- ScRhCoSi₂ in C2, #5, +0.5% [100] uniaxial strain: DFT (PBEsol) volume per atom 14.3 Å^3/atom